DFT results

amorphous Sn37Zn34Si29 oxide
functional: r²SCAN with HSE06's shift
remark: a learned potential made the glass
refractive index at 633 nm: 1.851

amorphous Ga83Zn9Sn8 oxide
functional: r²SCAN with HSE06's shift
remark: a learned potential made the glass
refractive index at 633 nm: 1.900

amorphous (Ga<sub>2</sub>O<sub>3</sub>)<sub>0.78</sub>(Al<sub>2</sub>O<sub>3</sub>)<sub>0.15</sub>(In<sub>2</sub>O<sub>3</sub>)<sub>0.07</sub>
functional: r²SCAN with HSE06's shift
remark: a learned potential made the glass
refractive index at 633 nm: 1.864

amorphous (In<sub>2</sub>O<sub>3</sub>)<sub>0.602</sub>(ZnO)<sub>0.305</sub>(Ga<sub>2</sub>O<sub>3</sub>)<sub>0.093</sub>
functional: r²SCAN with HSE06's shift
remark: a learned potential made the glass
refractive index at 633 nm: 2.138